According to PET-OMat-S (machine-learned potential), Sc2TiMgN (P4/mmm) has a cell volume per atom of 17.2 Å³/atom.
At the r²SCAN+D4 level, CdAl4P4Se (No. 160) shows a heat of formation of -0.71 eV/atom.
According to r²SCAN+rVV10, amorphous Ta63Al24La13 oxide (remark: a learned potential made the glass) has a Cahill–Pohl κ_min at room temperature of 0.80 W/mK, a Cahill–Pohl κ_min(T → ∞) of 0.87 W/mK, a longitudinal elastic wave speed of 4.23 km/s and a shear wave velocity of 2.33 km/s.
According to DFT (r2SCAN), TiTa(PO4)3 (No. 161) has a second-order elastic constant C11 of 240 GPa, a second-order elastic constant C12 of 115 GPa, a second-order elastic constant C13 of 83.4 GPa, a second-order elastic constant C33 of 78.5 GPa, a second-order elastic constant C44 of 57.7 GPa and a second-order elastic constant C14 of -12.1 GPa.